DFT (LDA) run on NaAuC2 in P4/mmm finished: cell volume V (4 atoms) = 66.75 Å³, volume per atom = 16.69 Å³
SevenNet-l3i5 (machine-learned potential) run on cadmium metastannate (CdSnO3) in C2/m finished: cell volume (20 atoms) = 290.6 Å³
HISS run on AgMg2InO4 in I-42m finished: conventional cell volume = 218.7 Å³, number of atoms in the cell = 16, volume per atom = 13.67 Å³
DFT (LDA) run on Cr3Ge in Fm-3m (remark: doubtful) finished: unit cell volume = 182.3 Å³, number of atoms in the cell = 16, volume per atom = 11.39 Å³
SevenNet-0 (machine-learned potential) run on Nb5Pt4Cu in P4/mmm (remark: doubtful: it relaxed to a cell whose proportions differ from the given one's by over 8%) finished: unit-cell volume = 163.7 Å³, number of formula units Z = 1
PBE0 run on alpha-zirconium tungstate finished: unit cell volume = 778.4 Å³, number of atoms in the cell = 44, volume per atom = 17.69 Å³
r²SCANh run on Ba2SrHf2O7 in I4/mmm finished: cell volume V = 370.8 Å³, number of formula units Z = 2
PET-OMAD-S (machine-learned potential) run on Ti4PbSn in Amm2 finished: unit cell volume (12 atoms) = 217.9 Å³
DFT-HSE06 run on Sn2GeSi5 in P1 finished: unit cell volume (16 atoms) = 380.6 Å³, volume per atom = 23.79 Å³
DFT-HSE06 run on SrHfN2 in P4/nmm finished: unit cell volume = 133.3 Å³, number of atoms in the cell = 8
DFT-PBEsol run on ZnAs2 in Pa-3 finished: cell volume V (Z = 4) = 228.6 Å³, volume per atom = 19.05 Å³
DFT-HSE06 run on MgYCu4 in F-43m finished: conventional cell volume = 380.7 Å³, number of formula units Z = 4
r²SCAN+rVV10 run on wurtzite-kesterite CZSiS finished: cell volume = 283.7 Å³, number of formula units Z = 2
r²SCAN+rVV10 run on Th4As5S3 in P4mm finished: cell volume = 273.4 Å³, number of atoms in the cell = 12
DFT-PBE run on cubic zirconium mononitride finished: volume of the unit cell = 96.96 Å³, number of formula units Z = 4
DFT-r2SCAN run on MnPd12Bi3 in P4/mmm finished: conventional cell volume = 266.2 Å³, number of atoms in the cell = 16